Calculated properties

| compound | symmetry | method | calculated VBM–CBM gap [eV] |
|---|---|---|---|
| WScB<sub>4</sub> | #71 | r2SCAN meta-GGA | 0.00 |